Simulation summary

a learned potential, harmonic, on a structure that the potential relaxed and DFT didn't run on LiCa3Ni4H12 (space group Im-3m), element: Li finished: lowest optical phonon at Γ (negative if imaginary) by a learned potential = 140 cm⁻¹, highest phonon at Γ without the LO shift by a learned potential = 1328 cm⁻¹, lowest phonon among the waves that double the cell (negative if imaginary) by a learned potential = 112 cm⁻¹, most imaginary phonon (negative, or 0 if there is none) by a learned potential = 0 cm⁻¹, top of the phonon spectrum by a learned potential = 1418 cm⁻¹, mean phonon frequency by a learned potential = 672 cm⁻¹
r2SCAN meta-GGA run on Ti12In3Sb (space group Pmmm) finished: calculated band gap with spin-orbit coupling = 0.00 eV